| formula | symmetry | functional | volume of the conventional unit cell [Å³] | number of formula units Z |
|---|---|---|---|---|
| Al2Cu2SSe3 | P1 | GGA-PBEsol | 326.1 | 2 |
| BeCdSeTe | I212121 | optPBE-vdW | 414.1 | 4 |